First-principles data

## Sr2P2Se6 [P21/c]
r2SCAN+rVV10 results
Sr-projected mean phonon frequency: 101 cm^-1
P-projected mean phonon frequency: 386 cm^-1
Se-projected mean phonon frequency: 134 cm^-1

## Ba₃O₉PaZr₂ [#164]
r²SCAN results
mean net atomic charge of Ba from Bader analysis: 1.57 e
mean net atomic charge of Pa from Bader analysis: 2.59 e
mean net atomic charge of Zr from Bader analysis: 2.64 e
mean net atomic charge of O from Bader analysis: -1.40 e

## Ca₄FO₁₂P₃Sr [#173], at a temperature of 300 K
r²SCAN results
phonon frequency below which 50% of the heat is carried for a grain size of 100 nm: 65 cm^-1
phonon frequency below which 90% of the heat is carried for a grain size of 100 nm: 227 cm^-1

## SrPdAlSi2 [I-4m2]
r²SCAN results
absorption cross section per unit volume of a small sphere in water from 400 to 700 nm: 12 μm²/μm³
absorption cross section per unit volume of a small sphere in water from 700 to 1350 nm: 7.6 μm²/μm³

## Mg6NiAg5 [Immm]
r²SCAN results
absorption cross section per unit volume of a small sphere in water from 400 to 700 nm: 13 μm²/μm³
absorption cross section per unit volume of a small sphere in water from 700 to 1350 nm: 3.5 μm²/μm³

## AgKNaSb [#11]
r2SCAN+rVV10 results
Na quadrupolar coupling magnitude: 1.37 MHz
highest pure quadrupole resonance frequency of sodium: 0.710 MHz
zz component of the Ag electric-field-gradient tensor in its principal axis system: -18.5 ×10²¹ V/m²
quadrupole asymmetry parameter for silver: 0.35
zz component of the Sb electric-field-gradient tensor in its principal axis system: -8.50 ×10²¹ V/m²
quadrupole asymmetry parameter for antimony: 0.83

## CaK₄Np₃O₁₂ [#229]
r2SCAN+U results
mean net atomic charge of K from Bader analysis: 0.86 e
mean net atomic charge of Ca from Bader analysis: 1.63 e
mean net atomic charge of Np from Bader analysis: 2.83 e
mean net atomic charge of O from Bader analysis: -1.13 e

## Pa2PuO7 [R-3m]
r²SCAN results
E above hull: 3 meV atom⁻¹
E_coh: 7.35 eV per atom
crystal density: 10.09 g/cc

## Ba₂N₂Os [#139]
PET-OMat-S (machine-learned potential) results
atomic volume: 24 Å^3/atom

## Br₆LiNaTc [#163]
r2SCAN+rVV10 results
me* (∥ ab): 6.5 m_0
effective electron mass in the c direction: 12 m_0

## CuGeSnTe₃ [#11]
r2SCAN+rVV10 results
Te 5p partial density of states at the Fermi level per eV per Te atom: 0.60

## BaAlH5 [Pna21], holes
r2SCAN with spin–orbit coupling results
S at carrier concentration 1e+18 cm⁻³ and T = 300 K: 522 uV/K
S at carrier concentration 1e+19 cm⁻³ and T = 300 K: 325 uV/K
S at carrier concentration 1e+20 cm⁻³ and T = 300 K: 145 uV/K
S at carrier concentration 1e+21 cm⁻³ and T = 300 K: 39 uV/K

## Ag₃Ga₃Se₈Si [#81]
r2SCAN+rVV10 results
single-crystal elastic constant C11: 69.9 GPa
single-crystal elastic constant C12: 38.2 GPa
single-crystal elastic constant C13: 44.2 GPa
single-crystal elastic constant C33: 59.1 GPa
single-crystal elastic constant C44: 20.1 GPa
single-crystal elastic constant C66: 22.8 GPa

## MoNb₂Rh₉ [#123]
r²SCAN results
ΔEf: -0.5 eV per atom

## Ca9Ru2O9 [I4/mmm], (112) surface
r²SCAN results
surface energy per unit area: 0.9 J/m²

## CaPdSi₃ [#65]
PET-OMat-S (machine-learned potential) results
atomic volume: 19 Å^3/atom